Computed values

| Crystal | Space group | Functional | Result |
|---|---|---|---|
| C6H18Si2Te | C2/c, no. 15 | r2SCAN+rVV10 | electron effective mass at 13° from the normal to the bc plane 1.3 mₑ; effective electron mass in the b direction 1.7 mₑ; electron effective mass at 13° from the c axis 2.4 mₑ |
| BaPt4P6 | C2/c, no. 15 | DFT-r2SCAN | m_e* at 12° from the ab-plane normal 0.18 mₑ; effective electron mass in the b direction 0.45 mₑ; m_e* at 12° from a 0.49 mₑ |
| NaTlCeS3 | P21/m, no. 11 | r2SCAN+rVV10 | effective electron mass in the b direction 32 mₑ |
| Cs2PtF6 | P-3m1, no. 164 | DFT-r2SCAN | in-plane electron effective mass m*_ab 5.3 mₑ; electron effective mass m_e* along the c direction 16 mₑ |